Calculated properties

Within r²SCAN+rVV10, Pb4CdTe5 [I4/mmm, no. 139] is found to have a nearest neighbours (Cd–Te) of 2.98 Å and a nearest neighbours (Pb–Te) of 3.11 Å. Within r²SCAN+rVV10, SrIn2Bi2 [Cmcm, no. 63] is found to have a resistivity times mean free path along worst axis of 126 ×10⁻¹⁶ Ω m². Within r²SCAN, TiIrSn [Pnma] is found to have a reflectance (450 nm) of 51 %, a reflectance (550 nm) of 53 %, a reflectance (633 nm) of 54 % and a reflectance (650 nm) of 53 %. Substitutional tin on the indium site in InAl2Sb3 [Cc, no. 9] was studied in r²SCAN+rVV10 with HSE06 band edges, where its zero phonon line (hole capture at charge 0) equals 1.22 eV, its relaxation energy (hole capture at charge 0) equals 0.13 eV, its mean phonon energy (hole capture at charge 0) equals 22 meV, its lower bound on the Huang Rhys factor (hole capture at charge 0) equals 5.7, its classical barrier to nonradiative capture (hole capture at charge 0) equals 2.38 eV and its emission peak if radiative (hole capture at charge 0) equals 1.09 eV. Within r²SCAN, LaNiRhSb2 [P4/nmm, no. 129] is found to have a states at the Fermi level of 0.38 per eV per atom. Within PBEsol, SrAl2Ga2S7 [P-1, no. 2] is found to have a highest zone-centre vibration of the computed cell of 501.1 cm⁻¹ and an energy of mixing from SrGa4S7 and SrAl4S7 in the C2/c structure of 2.090 meV/atom. Within r²SCAN+rVV10, Cu3Sn (100) grown on Cu2GeTe3 (010), lattice match 2 is found to have a work of separation of 0.868 J/m², a shortest distance across of 2.47 Å and a contact potential of 0.0561 eV. Within r²SCAN with HSE06 band edges, Ca vacancy in CaSnO3 [Pnma] (remark: further charges may be stable) is found to have a transition level above valence band (-1/-2) of 1.74 eV and a transition level below conduction band (-1/-2) of 2.45 eV. Within HSE06, a neutral strontium vacancy defect (next to 12 Al and 4 Sr) in Sr3CaAl8 [P3m1, no. 156] (periodic cell with 36 atoms) is found to have a density of states within about 0.4 eV of the Fermi level of 0.417 states/eV per atom. Within r²SCAN shifted to the HSE06 gap, Ba4Pd3ThO12 [R-3m, no. 166] is found to have a refractive index at 589 nm (across c) of 2.36 and a refractive index at 589 nm (along c) of 2.52. Within r²SCAN, CdGaAsSe [R3m] (remark: without LO-TO splitting) is found to have a highest zone-center phonon of 245 cm⁻¹. Within HSE06+D3, 2H-WSe2 [P63/mmc] is found to have a lattice constant a of 3.236 Å and a lattice constant c of 12.522 Å. In the lab, it shows a = 3.28 Å. CaAgF6 [P-1, no. 2] was studied in r²SCAN, where its field gradient Vzz (Ag) equals -14.5 ×10²¹ V/m², its field gradient's asymmetry (Ag) equals 0.24, its field gradient Vzz (Ca) equals -0.90 ×10²¹ V/m², its field gradient's asymmetry (Ca) equals 0.67, its quadrupole coupling size (Ca) equals 0.886 MHz and its highest NQR line (Ca) equals 0.181 MHz. Within r²SCAN, ScCu9In2 [R-3m] is found to have a quadrupole coupling size (In) of 12.2 MHz and a highest NQR line (In) of 2.03 MHz. Within r²SCAN, a neutral O vacancy in delafossite CuCoO2 [R-3m] (O-rich) is found to have a formation energy of 4.17 eV. Within PBE0, substitutional strontium on the hafnium site paired with substitutional barium on the hafnium site in monoclinic HfO2 is found to have a binding energy (positive if they attract) (Ba_Hf(-2) + Sr_Hf(-2) → Ba_Hf–Sr_Hf(-4)) of -0.41 eV. Within r²SCAN+rVV10, KPbPu2Cl8 [Pmmm, no. 47] is found to have a volume of 27.4 Å³ per atom. Within r²SCAN, NaCu2O2 [Pnma] is found to have a distance to the next valence band of its spin of 0.00 eV. Within HSE06+D3, Zn2TeSe [I-42d, no. 122] is found to have a volume of 24.7 Å³ per atom. Within r²SCAN, TiMnIrSn [F-43m, no. 216] is found to have a lattice constant a of 6.202 Å, a density of 11.52 g/cm³ and a mean distance to the nearest neighbour of 2.685 Å. Within r²SCAN, Sr2Ag2F7 [C2/m, no. 12] is found to have a hole mass (at 8° from a) of 4.3 m_e. Within r²SCAN, BaPtAuSn2 [P4/nmm, no. 129] is found to have a field gradient Vzz (Ba) of 2.71 ×10²¹ V/m², a field gradient's asymmetry (Ba) of 0.00, a quadrupole coupling size (Ba) of 15.5 MHz and a highest NQR line (Ba) of 7.73 MHz. Within HSE06, Li2HgS2 [I4/mmm, no. 139] is found to have a calculated smallest direct gap of 1.837 eV. Within r²SCAN+D3(BJ), C4Te6 [P2_1/c, no. 14] is found to have a hole mass (harmonic mean over directions) of 0.692 m_e.